Calculations on LaNi6Sn6 in Immm with DFT (r2SCAN) yield an E_hull of 137 meV/atom, an energy of cohesion of 4.19 eV per atom, a N(E_F) of 0.47 per eV per atom, a Sommerfeld constant without mass enhancement of 14.6 mJ/(mol K²), a density of 8.98 g/cm³ and a DFT+SOC formation energy of -0.231 eV per atom.

Calculations on MgZrCoRh in P4mm with DFT (r2SCAN) yield an E_hull of 76 meV/atom, an energy of cohesion of 4.84 eV per atom, a N(E_F) of 0.34 per eV per atom, a Sommerfeld constant without mass enhancement of 3.20 mJ/(mol K²) and a density of 7.28 g/cm³.

With DFT (r2SCAN), we obtain for Hf2V4Al3C3 in C2/c an E_hull of 0.0 meV/atom, an energy of cohesion of 6.12 eV per atom, a N(E_F) of 0.50 per eV per atom, a Sommerfeld constant without mass enhancement of 14.2 mJ/(mol K²), a density of 7.21 g/cm³ and a DFT+SOC formation energy of -0.696 eV per atom.

Calculations on AgAu₃ in Cmmm with DFT (r2SCAN) yield an E_hull of 13 meV/atom, an energy of cohesion of 3.33 eV per atom, a N(E_F) of 0.27 per eV per atom, a Sommerfeld constant without mass enhancement of 2.52 mJ/(mol K²), a density of 16.63 g/cm³ and a DFT+SOC formation energy of -0.045 eV per atom.

Calculations on Pb₂Ti₂O₅ in P4/mmm with PBEsol+DMFT yield an electronic heat capacity coefficient of 7.128 mJ/(mol K²).

With DFT (r2SCAN), we obtain for La3NiAlS7 in P63 a Cv (T = 50 K) of 73 J/(mol K), a Cv (T = 100 K) of 167 J/(mol K), a Cv (T = 200 K) of 247 J/(mol K), a Cv (T = 298 K) of 272 J/(mol K), a Cv (T = 600 K) of 292 J/(mol K) and a Cv (T = 1000 K) of 296 J/(mol K).

With r2SCAN, harmonic, at constant volume, we obtain for ordered Zr₀.₅Ti₀.₅O₂ in P2/c a molar heat capacity at constant volume at 298 K (harmonic, r²SCAN) of 56.4 J/(mol K). Measurements on ZrTiO4 (Pbcn) find a heat capacity of 114 J/(mol K) (298 K).

Calculations on Ti₅Pb₃ in Cmcm with PBEsol+DMFT at 600 K with a fixed double counting yield a magnetic-ion contribution to the states at the poorer edge of the DMFT gap (0 if there is no gap or a wide band sets it) of 0.00 % and an electronic heat capacity coefficient by DMFT of 32.48 mJ/(mol K²).

With PBEsol+DMFT, we obtain for iron monoboride (FeB) in Pnma (lattice fixed to that of VB) an electronic heat capacity coefficient of 20.76 mJ/(mol K²). Experiment gives unstrained FeB (Pnma) a Sommerfeld coefficient of 10.33 mJ/(mol K²).

With PBEsol+DMFT, we obtain for the (110) surface of CoNi4 in I4/m (7.8 Å film) an electronic heat capacity coefficient of 130.75 mJ/(mol K²).

Calculations on Ca₂Co₃Au in R3̄m ((101̄0) plane strained biaxially by +2%) with PBEsol+DMFT yield an electronic heat capacity coefficient of 168.30 mJ/(mol K²).

With r2SCAN+rVV10, we obtain for Ba₂GaN in Pnma an E_hull of 22 meV/atom, an energy of cohesion of 3.71 eV per atom, a N(E_F) of 0.37 per eV per atom, a Sommerfeld constant without mass enhancement of 3.52 mJ/(mol K²) and a density of 5.24 g/cm³.